Simulation summary

Within GGA-PBE, La$_2$In$_3$Sn$_3$ (Pmmm, no. 47) is found to have a magnetic moment per atom of 0.0 μ_B/atom. AlSbF$_6$ (R-3, no. 148) was studied in r²SCAN+rVV10, where its magnetic moment per atom equals 0.0 μ_B/atom. Within r²SCAN+rVV10, LaPd$_5$Au$_2$ (P4/mmm, no. 123) is found to have a magnetic moment per atom of 0.0 μ_B/atom. Within r²SCAN, BeO (Pm-3n, no. 223) is found to have a magnetic moment per atom of 0.0 μ_B/atom. HoAgSe$_2$ (P2$_1$2$_1$2$_1$, no. 19) was studied in r²SCAN (remark: 4f moments left out), where its magnetic moment per atom equals 0.0 μ_B/atom. Cs$_2$O (Pnma, no. 62) was studied in r²SCAN+rVV10, where its magnetic moment per atom equals 0.0 μ_B/atom. Within r²SCAN, Cs$_2$GeF$_6$ (Fm-3m, no. 225) is found to have a magnetic moment per atom of 0.0 μ_B/atom. Within r²SCAN+U+rVV10, MnCl$_2$ (Pbcn, no. 60) is found to have a magnetic moment per atom of 0.0 μ_B/atom.